At the BEEF-vdW level, Cd2Hg2SeSTe2 [Pm] shows a volume of the unit cell (8 atoms) of 267.2 Å³ and a volume per atom of 33.39 Å³. At the r²SCAN+rVV10 level, Ca2SnGeSe4 [#10] shows a volume of the unit cell of 204.5 Å³ and a number of formula units Z of 1. At the r2SCAN level, ScRh3B [Pm-3m] shows a volume of the unit cell of 68.50 Å³ and a number of atoms in the cell of 5. According to PBE+D3, In3P2As [#156] has a volume of the unit cell (Z = 1) of 162.7 Å³ and a volume per atom of 27.12 Å³. At the MACE-MPA-0 (machine-learned potential) level, ScHfFeGe2 [#12] shows a volume of the unit cell (20 atoms) of 336.8 Å³ and a volume per atom of 16.84 Å³. At the PBEsol level, Pt6AgAu [P4/mmm] shows a volume of the unit cell (8 atoms) of 123.5 Å³ and a volume per atom of 15.43 Å³. At the PBE0 level, MgHg4Se2Te3 [#160] shows a volume of the unit cell (hexagonal axes) of 976.1 Å³ and a number of atoms in the cell of 30. According to PBE+D3(BJ), PbZnSiS4 [R3m] has a volume of the unit cell (hexagonal axes) of 466.2 Å³ and a number of atoms in the cell of 21. At the EAM (force field) level, FeCoPtNi [P4mm] shows a volume of the unit cell (4 atoms) of 47.39 Å³ and a volume per atom of 11.85 Å³. At the r2SCAN level, YMn2Ga5 [#139] shows a volume of the unit cell of 267.0 Å³ and a number of atoms in the cell of 16. At the vdW-DF-cx level, CaZnF4 [#65] shows a volume of the unit cell of 166.6 Å³ and a number of formula units Z of 2. According to r2SCAN, MgRhSn4 [I4/mcm] has a volume of the unit cell (24 atoms) of 536.4 Å³.